Calculated properties

Crystal & Space group & Case & Functional & Remark & Result & lab value \\
\hline
β-cristobalite SiO$_2$ & I$\bar{4}$2d, No. 122 & - & G0W0+BSE & - & exciton binding energy (lowest direct state) 1.380 eV; RI at 589 nm (incl. excitons) 1.501 & SiO2 (amorphous, fused quartz): refractive index 1.46 (visible); SiO2 (α-quartz, P3121): exciton binding energy 0.6 eV (single crystal, approximate, absorption edge minus first exciton peak) \\
TiNaK$_2$OF$_5$ & I4mm, No. 107 & - & HSE06+BSE & - & exciton binding energy (lowest direct state) 4.016 eV; spectral position of the lowest-energy bright exciton 4.733 eV & - \\
SnZrHfS$_6$ & R3, No. 146 & 2D sheet, 1 layer & HSE06+BSE & - & exciton binding energy (lowest direct state) 0.765 eV; spectral position of the lowest-energy bright exciton 1.656 eV & - \\
CaNaP(110) surface & F$\bar{4}$3m, No. 216 & 4.7 Å film & HSE06+BSE & - & exciton binding energy (lowest direct state) 1.000 eV; spectral position of the lowest-energy bright exciton 0.995 eV & - \\
SiCl$_4$ & I$\bar{4}$3m, No. 217 & - & HSE06+BSE & - & exciton binding energy (lowest direct state) 3.086 eV; spectral position of the lowest-energy bright exciton 5.434 eV; strong-absorption onset (α = 10 μm⁻¹) 5.301 eV; R at 589 nm 5.587 %; real part of the complex refractive index at 589 nm 1.619 & - \\
HgPbF6 & R-3 & on the lattice of HgRhF6 & G0W0+BSE & - & exciton binding energy (lowest direct state) 0.759 eV; RI at 589 nm (incl. excitons) 1.702 & - \\
InCl2Br & C2/m & +1.5% shear strain between [010] and [001] & HSE06+BSE & - & exciton binding energy (lowest direct state) 1.292 eV; spectral position of the lowest-energy bright exciton 3.455 eV; RI at 589 nm (incl. excitons) 2.013 & - \\
XeF2 & I4/mmm & at 4 GPa & HSE06+BSE & - & exciton binding energy (lowest direct state) 2.261 eV; spectral position of the lowest-energy bright exciton 3.422 eV & - \\
GaTlF6 & R-3 & - & HSE06+BSE & - & exciton binding energy (lowest direct state) 1.228 eV; spectral position of the lowest-energy bright exciton 3.918 eV; RI at 589 nm (incl. excitons) 1.679 & - \\
RbKBaSrBr6 & R3 & on the lattice of RbKBaSrI6 & HSE06+BSE & - & exciton binding energy (lowest direct state) 1.102 eV; spectral position of the lowest-energy bright exciton 4.108 eV; RI at 589 nm (incl. excitons) 1.774 & - \\
Zr$_2$HfGeO$_8$ & Cmm2, No. 35 & on the lattice of HfTi2GeO8 & HSE06+BSE & - & exciton binding energy (lowest direct state) 0.483 eV; RI at 589 nm (incl. excitons) 2.104 & - \\
CaSiTeO6 & P-6c2 & +3% uniaxial strain along [0001] & HSE06+BSE & - & exciton binding energy (lowest direct state) 1.186 eV; spectral position of the lowest-energy bright exciton 4.713 eV; RI at 589 nm (incl. excitons) 1.884 & - \\
SO$_3$ & P2$_1$/c, No. 14 & - & G0W0+BSE & - & exciton binding energy (lowest direct state) 2.316 eV; spectral position of the lowest-energy bright exciton 7.901 eV; RI at 589 nm (incl. excitons) 1.599 & - \\
C$_4$H$_6$O$_2$ & Fdd2, No. 43 & - & HSE06+BSE & - & exciton binding energy (lowest direct state) 2.649 eV; spectral position of the lowest-energy bright exciton 5.102 eV; RI at 589 nm (incl. excitons) 1.609 & - \\
CaCN$_2$ & C2/m, No. 12 & - & HSE06+BSE & - & exciton binding energy (lowest direct state) 1.150 eV; RI at 589 nm (incl. excitons) 1.942 & - \\
SiCl$_3$ & R$\bar{3}$, No. 148 & -0.8% biaxial strain in the (0001) plane & HSE06+BSE & doubtful: the k-points may have missed a band edge, or a crossing of bands & exciton binding energy (lowest direct state) 2.021 eV & - \\
HfO$_2$ & Pca2$_1$, No. 29 & -0.75% uniaxial strain along [001] & HSE06+BSE & - & exciton binding energy (lowest direct state) 0.586 eV; spectral position of the lowest-energy bright exciton 5.781 eV; RI at 589 nm (incl. excitons) 2.246 & unstrained HfO2 (phase not stated): refractive index 1.95 (infrared) \\
Ga$_5$H$_9$ & I4mm, No. 107 & - & G0W0+BSE & - & exciton binding energy (lowest direct state) 0.883 eV; spectral position of the lowest-energy bright exciton 3.535 eV; R at 589 nm 11.13 %; real part of the complex refractive index at 589 nm 2.001 & - \\
Kr & Fm-3m & - & HSE06+BSE & - & exciton binding energy (lowest direct state) 2.010 eV; spectral position of the lowest-energy bright exciton 6.640 eV; RI at 589 nm (incl. excitons) 1.480 & Kr (solid, Fm-3m): exciton binding energy 1.53 eV (depends on the exciton model applied), refractive index 1.367 (at 589 nm, 67 K) \\
VF$_5$ & P4/n, No. 85 & - & G0W0+BSE & - & exciton binding energy (lowest direct state) 4.283 eV; spectral position of the lowest-energy bright exciton 3.953 eV; RI at 589 nm (incl. excitons) 1.530 & - \\
MoAl$_2$O$_6$ & P$\bar{3}$1m, No. 162 & - & HSE06+BSE & - & exciton binding energy (lowest direct state) 0.840 eV; spectral position of the lowest-energy bright exciton 2.708 eV; RI at 589 nm (incl. excitons) 2.649 & - \\
ZnO$_2$ & Pa$\bar{3}$, No. 205 & +3% biaxial strain in the (001) plane & HSE06+BSE & - & exciton binding energy (lowest direct state) 0.969 eV; spectral position of the lowest-energy bright exciton 3.481 eV; RI at 589 nm (incl. excitons) 1.917 & - \\
CdMg$_3$O$_4$ & Pmm2, No. 25 & on the lattice of Mg3ZnO4 & HSE06+BSE & - & exciton binding energy (lowest direct state) 0.534 eV; spectral position of the lowest-energy bright exciton 3.505 eV; RI at 589 nm (incl. excitons) 1.884 & - \\
Ag$_2$N$_2$C$_2$SO & Pm, No. 6 & - & HSE06+BSE & - & exciton binding energy (lowest direct state) 0.848 eV; spectral position of the lowest-energy bright exciton 2.751 eV; RI at 589 nm (incl. excitons) 2.258 & - \\